Compound & Space group & Functional & Energy above the hull (EAH) [meV per atom] & Cohesive energy [eV/atom] & D(E$_F$) [per eV per atom] & γ$_{bare}$ [mJ/(mol K²)] & Mass per unit volume [g/cm3] & DFT+SOC formation energy [eV/atom] \\
\hline
tetragonal Ti$_4$AgAu & P4/mmm, No. 123 & r2SCAN meta-GGA & 72 & 4.38 & 0.43 & 6.06 & 8.06 & -0.216 \\